First-principles data

r2SCAN predicts that monoclinic HfO2 in P21/c has an electron Frohlich coupling of 2.79, an electron polaron binding of 231 meV, an electron polaron mass of 3.0 m_e, a hole Frohlich coupling of 3.82, a hole polaron binding of 322 meV and a hole polaron mass of 6.6 m_e.